Q: What does r²SCAN give for EuCuTeF (space group P4/nmm)?
A: The electron density-of-states effective mass is 0.37 m₀, the electron effective density of states (Nc) at 300 K is 5.6e+18 cm⁻³, the separation between the lowest conduction band and the next one of the same spin is 0.28 eV, the energy of the opposite-spin conduction band minimum above the CBM is 0.04 eV, the effective hole mass for density of states calculations is 38 m₀ and the effective DOS N_v (T = 300 K) is 5.8e+21 cm⁻³.

Q: What does r²SCAN+U give for monoclinic Fe4YbBaO7 (space group P2_1)?
A: The electron density-of-states effective mass is 10 m₀, the electron effective density of states (Nc) at 300 K is 8e+20 cm⁻³, the separation between the lowest conduction band and the next one of the same spin is 0.00 eV, the energy of the opposite-spin conduction band minimum above the CBM is 1.35 eV, the hole mass is 22 m₀ and the effective hole mass for density of states calculations is 9.6 m₀.

Q: What does r²SCAN give for Sr2NiH6 (space group Cmce)?
A: The electron density-of-states effective mass is 1.7 m₀, the electron effective density of states (Nc) at 300 K is 5.5e+19 cm⁻³, the E_CB2 − E_CB1 is 0.00 eV, the hole mass is 0.69 m₀, the effective hole mass for density of states calculations is 11 m₀ and the effective DOS N_v (T = 300 K) is 9.4e+20 cm⁻³.

Task: estimate the r²SCAN+rVV10 result for orthorhombic ZnTmRbTe3 (space group Cmcm).
Answer: electron density-of-states effective mass 0.82 m₀, electron effective density of states (Nc) at 300 K 1.8e+19 cm⁻³, E_CB2 − E_CB1 0.31 eV, hole mass 0.43 m₀, effective hole mass for density of states calculations 0.70 m₀ and effective DOS N_v (T = 300 K) 1.5e+19 cm⁻³

Q: What does r²SCAN give for HoVO4 (space group I41/a)?
A: The electron density-of-states effective mass is 3.5 m₀, the electron effective density of states (Nc) at 300 K is 1.6e+20 cm⁻³, the E_CB2 − E_CB1 is 0.00 eV, the hole mass is 3.0 m₀, the effective hole mass for density of states calculations is 5.8 m₀ and the effective DOS N_v (T = 300 K) is 3.5e+20 cm⁻³.

Q: What does r²SCAN give for tetragonal Li5SbS (space group P4/mmm)?
A: The electron density-of-states effective mass is 0.46 m₀, the electron effective density of states (Nc) at 300 K is 7.7e+18 cm⁻³, the E_CB2 − E_CB1 is 0.23 eV, the hole mass is 0.33 m₀, the effective hole mass for density of states calculations is 1.1 m₀ and the effective DOS N_v (T = 300 K) is 3e+19 cm⁻³.

Task: estimate the r²SCAN+rVV10 result for C6H5BrN2O2 (space group Pna21).
Answer: electron density-of-states effective mass 9.5 m₀, electron effective density of states (Nc) at 300 K 7.4e+20 cm⁻³, E_CB2 − E_CB1 0.00 eV, hole mass 4.7 m₀, effective hole mass for density of states calculations 7.1 m₀ and effective DOS N_v (T = 300 K) 4.8e+20 cm⁻³

Task: estimate the r²SCAN+rVV10 result for orthorhombic InBa2SbS5 (space group Cmc2_1).
Answer: electron density-of-states effective mass 0.61 m₀, electron effective density of states (Nc) at 300 K 1.2e+19 cm⁻³, E_CB2 − E_CB1 0.00 eV, hole mass 0.86 m₀, effective hole mass for density of states calculations 1.5 m₀ and effective DOS N_v (T = 300 K) 4.7e+19 cm⁻³

Task: estimate the r²SCAN result for rhombohedral IrBa4O6 (space group R-3c).
Answer: electron density-of-states effective mass 21 m₀, electron effective density of states (Nc) at 300 K 2.5e+21 cm⁻³, separation between the lowest conduction band and the next one of the same spin 0.00 eV, hole mass 4.8 m₀, effective hole mass for density of states calculations 5.1 m₀ and effective DOS N_v (T = 300 K) 2.9e+20 cm⁻³

Task: estimate the r²SCAN+rVV10 result for rhombohedral In2YRbCl6 (space group R3).
Answer: electron density-of-states effective mass 3.3 m₀, electron effective density of states (Nc) at 300 K 1.5e+20 cm⁻³, E_CB2 − E_CB1 0.26 eV, hole mass 3.4 m₀, effective hole mass for density of states calculations 3.5 m₀ and effective DOS N_v (T = 300 K) 1.7e+20 cm⁻³

Task: estimate the r²SCAN+rVV10 result for cubic Bi4Au3Y3 (space group I-43d).
Answer: electron density-of-states effective mass 0.60 m₀, electron effective density of states (Nc) at 300 K 1.2e+19 cm⁻³, E_CB2 − E_CB1 0.32 eV, hole mass 0.93 m₀, effective hole mass for density of states calculations 4.7 m₀ and effective DOS N_v (T = 300 K) 2.5e+20 cm⁻³

Q: What does r²SCAN+U give for trigonal PaAlCoO6 (space group P312)?
A: The electron density-of-states effective mass is 14 m₀, the electron effective density of states (Nc) at 300 K is 1.3e+21 cm⁻³, the separation between the lowest conduction band and the next one of the same spin is 0.15 eV, the hole mass is 4.0 m₀, the effective hole mass for density of states calculations is 6.0 m₀ and the effective DOS N_v (T = 300 K) is 3.7e+20 cm⁻³.

Task: estimate the r²SCAN result for Li2HPO4 (space group Pmn21).
Answer: electron density-of-states effective mass 0.57 m₀, electron effective density of states (Nc) at 300 K 1.1e+19 cm⁻³, E_CB2 − E_CB1 2.08 eV, hole mass 5.1 m₀, effective hole mass for density of states calculations 5.0 m₀ and effective DOS N_v (T = 300 K) 2.8e+20 cm⁻³

Task: estimate the r²SCAN+U result for triclinic Fe7Pb7F34 (space group P-1).
Answer: electron density-of-states effective mass 18 m₀, electron effective density of states (Nc) at 300 K 2e+21 cm⁻³, separation between the lowest conduction band and the next one of the same spin 0.00 eV, energy of the opposite-spin conduction band minimum above the CBM 0.04 eV, effective hole mass for density of states calculations 14 m₀ and effective DOS N_v (T = 300 K) 1.4e+21 cm⁻³

Task: estimate the r²SCAN result for Na3Am2(BO3)3 (space group Amm2).
Answer: electron density-of-states effective mass 15 m₀, electron effective density of states (Nc) at 300 K 1.4e+21 cm⁻³, separation between the lowest conduction band and the next one of the same spin 2.25 eV, hole mass 7.8 m₀, effective hole mass for density of states calculations 8.7 m₀ and effective DOS N_v (T = 300 K) 6.5e+20 cm⁻³

Q: What does r²SCAN+rVV10 give for monoclinic TmRbGeTe3 (space group P2_1/m)?
A: The electron density-of-states effective mass is 1.0 m₀, the electron effective density of states (Nc) at 300 K is 2.6e+19 cm⁻³, the E_CB2 − E_CB1 is 0.65 eV, the hole mass is 1.0 m₀, the effective hole mass for density of states calculations is 3.1 m₀ and the effective DOS N_v (T = 300 K) is 1.4e+20 cm⁻³.

Task: estimate the r²SCAN+rVV10 result for monoclinic TmPm2K3Te6 (space group C2/m).
Answer: electron density-of-states effective mass 1.4 m₀, electron effective density of states (Nc) at 300 K 4e+19 cm⁻³, E_CB2 − E_CB1 0.20 eV, hole mass 0.53 m₀, effective hole mass for density of states calculations 0.98 m₀ and effective DOS N_v (T = 300 K) 2.5e+19 cm⁻³

Task: estimate the r²SCAN+U result for Ca3Mg2Fe(CO3)6 (space group P-1).
Answer: electron density-of-states effective mass 7.9 m₀, electron effective density of states (Nc) at 300 K 5.5e+20 cm⁻³, separation between the lowest conduction band and the next one of the same spin 0.08 eV, effective hole mass for density of states calculations 21 m₀, effective DOS N_v (T = 300 K) 2.5e+21 cm⁻³ and spacing between the uppermost valence band and the next one of like spin 1.19 eV

Task: estimate the r²SCAN result for triclinic Mo2PuLi2O10 (space group P-1).
Answer: electron density-of-states effective mass 11 m₀, electron effective density of states (Nc) at 300 K 9.4e+20 cm⁻³, separation between the lowest conduction band and the next one of the same spin 0.11 eV, energy of the opposite-spin conduction band minimum above the CBM 0.31 eV, hole mass 35 m₀ and effective hole mass for density of states calculations 15 m₀

Q: What does r²SCAN+U give for Y2CoRuO6 (space group P21/c)?
A: The electron density-of-states effective mass is 4.7 m₀, the electron effective density of states (Nc) at 300 K is 2.6e+20 cm⁻³, the separation between the lowest conduction band and the next one of the same spin is 0.04 eV, the hole mass is 4.6 m₀, the effective hole mass for density of states calculations is 9.9 m₀ and the effective DOS N_v (T = 300 K) is 7.9e+20 cm⁻³.

Task: estimate the r²SCAN+rVV10 result for monoclinic Tb2CeCs2Se6 (space group C2/m).
Answer: electron density-of-states effective mass 32 m₀, electron effective density of states (Nc) at 300 K 4.6e+21 cm⁻³, E_CB2 − E_CB1 0.16 eV, hole mass 1.4 m₀, effective hole mass for density of states calculations 3.1 m₀ and effective DOS N_v (T = 300 K) 1.4e+20 cm⁻³

Task: estimate the r²SCAN result for Na2ClF (space group P4/nmm).
Answer: electron density-of-states effective mass 0.47 m₀, electron effective density of states (Nc) at 300 K 8.1e+18 cm⁻³, E_CB2 − E_CB1 2.07 eV, hole mass 5.0 m₀, effective hole mass for density of states calculations 12 m₀ and effective DOS N_v (T = 300 K) 1e+21 cm⁻³

Q: What does r²SCAN+rVV10 give for rhombohedral In2Zn3Se6 (space group R3)?
A: The electron density-of-states effective mass is 0.14 m₀, the electron effective density of states (Nc) at 300 K is 1.4e+18 cm⁻³, the E_CB2 − E_CB1 is 1.04 eV, the hole mass is 0.82 m₀, the effective hole mass for density of states calculations is 1.3 m₀ and the effective DOS N_v (T = 300 K) is 3.6e+19 cm⁻³.

Task: estimate the r²SCAN+rVV10 result for ZrNI (space group R-3m).
Answer: electron density-of-states effective mass 2.8 m₀, electron effective density of states (Nc) at 300 K 1.2e+20 cm⁻³, E_CB2 − E_CB1 1.23 eV, hole mass 0.83 m₀, effective hole mass for density of states calculations 1.5 m₀ and effective DOS N_v (T = 300 K) 4.8e+19 cm⁻³